Simulation summary

According to r2SCAN+SOC, Ti2Co3Ni (space group R-3m) has a Co orbital moment for magnetization along the c axis of 0.057 μ_B, a Ni orbital moment for magnetization along the c axis of 0.005 μ_B, an orbital moment of Co for a-axis magnetisation of 0.066 μ_B and an orbital moment of Ni for a-axis magnetisation of -0.004 μ_B.